r2SCAN+rVV10 gives La3GdO (Pm-3m) a field gradient Vzz (La) of -18.8 ×10²¹ V/m², a field gradient's asymmetry (La) of 0.07, a quadrupole coupling size (La) of 93.6 MHz, a highest NQR line (La) of 20.0 MHz, a field gradient Vzz (O) of -0.09 ×10²¹ V/m² and a field gradient's asymmetry (O) of 0.00.

r²SCAN gives Ce2O2Te (I4/mmm) a field gradient Vzz (O) of 0.48 ×10²¹ V/m², a field gradient's asymmetry (O) of 0.65, a quadrupole coupling size (O) of 0.297 MHz, a highest NQR line (O) of 0.083 MHz, a field gradient Vzz (Te) of -1.14 ×10²¹ V/m² and a field gradient's asymmetry (Te) of 0.49.

r²SCAN predicts that La2MgIn2 (C2/m) has a field gradient Vzz (Mg) of -0.91 ×10²¹ V/m², a field gradient's asymmetry (Mg) of 0.97, a quadrupole coupling size (Mg) of 4.39 MHz and a highest NQR line (Mg) of 1.17 MHz.

r2SCAN+rVV10 predicts that C14H18O12S2Zn (P-1) has a field gradient Vzz (Zn) of -1.67 ×10²¹ V/m², a field gradient's asymmetry (Zn) of 0.38, a quadrupole coupling size (Zn) of 4.93 MHz, a highest NQR line (Zn) of 1.44 MHz, a field gradient Vzz (S) of -20.6 ×10²¹ V/m² and a field gradient's asymmetry (S) of 0.21.